Computed values

In4AlN4Sb in R3m (+2% biaxial strain parallel to (0001)) was studied in r2SCAN meta-GGA, where its density of states N(E) averaged over approximately EF ± 0.2 eV equals 0.139 states/eV per atom, its strain energy Es equals 8.960 meV/atom and its mean biaxial stress (tension positive) equals 4.074 GPa.
half-Heusler MnCoTe (uniaxial [111] strain of -3%) was studied in DFT (PBEsol), where its density of states N(E) averaged over approximately EF ± 0.2 eV equals 0.404 states/eV per atom, its Fermi velocity averaged over the Fermi surface equals 4.751 10⁵ m/s, its spin polarization ratio near the Fermi energy equals 100 %, its highest spin magnetic moment among all atomic sites equals 3.409 Bohr magnetons, its strain energy Es equals 6.825 meV/atom and its stress along the uniaxial loading direction (positive for tension) equals -4.631 GPa.
A (311) slab of Ag (approximately 10 Å thick, with Al on the outermost Ag sites) was studied in r2SCAN-L, where its density of states N(E) averaged over approximately EF ± 0.2 eV equals 0.363 states/eV per atom.
Within r2SCAN+SOC, V2Ir3In in P4/mmm is found to have a density of states N(E) averaged over approximately EF ± 0.2 eV of 0.980 states/eV per atom.
GaY2Ag in Fm-3m (lattice parameters set to MgY2Ag values) was studied in HSE06 hybrid DFT, where its density of states N(E) averaged over approximately EF ± 0.2 eV equals 0.447 states/eV per atom and its Fermi velocity averaged over the Fermi surface equals 5.041 10⁵ m/s.
NbAu2 in P6/mmm (-4.5% biaxial strain parallel to (11-20)) was studied in DFT (PBEsol), where its density of states N(E) averaged over approximately EF ± 0.2 eV equals 0.312 states/eV per atom, its strain energy Es equals 100.6 meV/atom and its mean biaxial stress (tension positive) equals -23.93 GPa.
YAl2Ge2 in P-3m1 was studied in mTASK, where its density of states N(E) averaged over approximately EF ± 0.2 eV equals 0.260 states/eV per atom.
Within BEEF-vdW, the (101) surface of Au2Zn2In in I4/mmm (10.7 Å film) is found to have a density of states N(E) averaged over approximately EF ± 0.2 eV of 0.301 states/eV per atom.
Zr2VN3 in Immm (-0.5% uniaxial strain along [100]) was studied in DFT-LDA, where its density of states N(E) averaged over approximately EF ± 0.2 eV equals 0.519 states/eV per atom, its spin polarization ratio near the Fermi energy equals 26.20 % and its highest spin magnetic moment among all atomic sites equals 1.193 Bohr magnetons.
The (1 1 0) facet of La2NiGa6 in Fm-3m (film thickness 9.4 Å) was studied in DFT-LDA, where its density of states N(E) averaged over approximately EF ± 0.2 eV equals 0.457 states/eV per atom.
Within rVV10, W2Ru in P-3m1 is found to have a density of states N(E) averaged over approximately EF ± 0.2 eV of 1.062 states/eV per atom.
WPt2Co in Cmcm was studied in r2SCAN meta-GGA, where its density of states N(E) averaged over approximately EF ± 0.2 eV equals 0.905 states/eV per atom, its spin polarization ratio near the Fermi energy equals -15.99 % and its highest spin magnetic moment among all atomic sites equals 1.573 Bohr magnetons.
Within r2SCAN meta-GGA, the (1 1 0) facet of MnCu3Al4 in P4/mmm (film thickness 6.2 Å) is found to have a density of states N(E) averaged over approximately EF ± 0.2 eV of 0.316 states/eV per atom, a spin polarization ratio near the Fermi energy of -33.56 % and a highest spin magnetic moment among all atomic sites of 3.879 Bohr magnetons.
Within HSE06 hybrid DFT, CaAuAs in P-6m2 (uniaxial [1-100] strain of +2.4%) is found to have a density of states N(E) averaged over approximately EF ± 0.2 eV of 0.167 states/eV per atom and a Fermi velocity averaged over the Fermi surface of 5.373 10⁵ m/s.
Within r2SCAN meta-GGA, the (100) surface of UAsS in P4/nmm (5.7 Å film) is found to have a density of states N(E) averaged over approximately EF ± 0.2 eV of 0.531 states/eV per atom, a spin polarization ratio near the Fermi energy of 99.16 % and a highest spin magnetic moment among all atomic sites of 2.419 Bohr magnetons.
BaCo3Cu2 in P6/mmm was studied in DFT-LDA, where its density of states N(E) averaged over approximately EF ± 0.2 eV equals 1.062 states/eV per atom, its spin polarization ratio near the Fermi energy equals -72.52 % and its highest spin magnetic moment among all atomic sites equals 1.313 Bohr magnetons.
The (0001) facet of Ni2AgIn2 in P-3m1 (film thickness 10.4 Å) was studied in HISS, where its density of states N(E) averaged over approximately EF ± 0.2 eV equals 0.382 states/eV per atom.
Within r2SCAN+D3(BJ), an isolated sheet of Ta2W3S8Se2 in Cm (2 ML) is found to have a density of states N(E) averaged over approximately EF ± 0.2 eV of 0.242 states/eV per atom.
L12 TiPd3 in Pm-3m (uniaxial [111] strain of -3.6%) was studied in DFT (PBEsol), where its density of states N(E) averaged over approximately EF ± 0.2 eV equals 0.546 states/eV per atom, its Fermi velocity averaged over the Fermi surface equals 2.189 10⁵ m/s, its strain energy Es equals 20.16 meV/atom and its stress along the uniaxial loading direction (positive for tension) equals -12.39 GPa.
Within DFT-LDA, the (1 0 0) facet of TiNiGeSi in Pmn21 (film thickness 5.8 Å) is found to have a density of states N(E) averaged over approximately EF ± 0.2 eV of 0.818 states/eV per atom.
Ni3Bi in I4/mmm was studied in r2SCAN meta-GGA, where its density of states N(E) averaged over approximately EF ± 0.2 eV equals 0.834 states/eV per atom, its Fermi velocity averaged over the Fermi surface equals 3.551 10⁵ m/s, its Hill shear modulus equals 35.75 GPa, its VRH Young's modulus equals 99.69 GPa, its elastic stiffness constant C11 equals 207.8 GPa and its elastic stiffness constant C12 equals 128.0 GPa.
ScIr2Ga in Fm-3m was studied in DFT-LDA, where its density of states N(E) averaged over approximately EF ± 0.2 eV equals 0.097 states/eV per atom, its Hill shear modulus equals 104.0 GPa, its VRH Young's modulus equals 271.4 GPa, its elastic stiffness constant C11 equals 333.4 GPa, its elastic stiffness constant C12 equals 180.1 GPa and its elastic stiffness constant C44 equals 127.7 GPa.
Na2Zn2GeSn in P-6m2 was studied in BEEF-vdW, where its density of states N(E) averaged over approximately EF ± 0.2 eV equals 0.356 states/eV per atom.
Within HSE06 hybrid DFT, RhIn6 in P4/mmm (lattice parameters set to NiIn6 values) is found to have a density of states N(E) averaged over approximately EF ± 0.2 eV of 0.476 states/eV per atom.
Within LDA+SOC, AgTeF6 in Fm-3m is found to have a density of states N(E) averaged over approximately EF ± 0.2 eV of 0.166 states/eV per atom.
Within BLYP, YZrNi4Al2 in P-6m2 (lattice parameters set to ScZrNi4Al2 values) is found to have a density of states N(E) averaged over approximately EF ± 0.2 eV of 0.720 states/eV per atom.
Nb3Co2PdSi3 in P3m1 was studied in PBEsol+SOC, where its density of states N(E) averaged over approximately EF ± 0.2 eV equals 0.548 states/eV per atom.
Within DFT-LDA, Y2AuPd3 in P4mm (uniaxial [100] strain of +1.5%) (remark: doubtful) is found to have a density of states N(E) averaged over approximately EF ± 0.2 eV of 0.432 states/eV per atom.
Within r2SCAN meta-GGA, Zr4C3N in Pm-3m (lattice parameters set to Ti4C3N values) is found to have a density of states N(E) averaged over approximately EF ± 0.2 eV of 0.172 states/eV per atom.
Within r2SCAN meta-GGA, the (101) surface of Fe3Co2 in P4/mmm (11.0 Å film) is found to have a density of states N(E) averaged over approximately EF ± 0.2 eV of 0.475 states/eV per atom, a spin polarization ratio near the Fermi energy of -47.43 % and a highest spin magnetic moment among all atomic sites of 3.252 Bohr magnetons.
Within HSE06 hybrid DFT, Sn3Ge2C in I-4m2 (uniaxial strain ∥ [001]: +2%, transverse dimensions constant) is found to have a density of states N(E) averaged over approximately EF ± 0.2 eV of 0.063 states/eV per atom, a strain energy Es of 3.494 meV/atom and a stress along the uniaxial loading direction (positive for tension) of 2.241 GPa.
Within DFT (PBEsol), CaPdAu in Imma (on the lattice of CaPdCu) is found to have a density of states N(E) averaged over approximately EF ± 0.2 eV of 0.271 states/eV per atom.